DFT results

ScTi9N9 [#2], (001) slab, top layer half a plane of N, then 2 Ti by DFT (r2SCAN) → tensile surface stress averaged over directions 0.8 N/m